Calculated properties

Crystal & Symmetry & Functional & Result \\
\hline
CaCsInS$_3$ & Cmcm & optB88-vdW & volume of the conventional unit cell (24 atoms) 713.0 Å³ \\
Mo$_4$Nb$_5$ & I4/mmm & r²SCAN & unit-cell volume 302.6 Å³; number of formula units Z 2 \\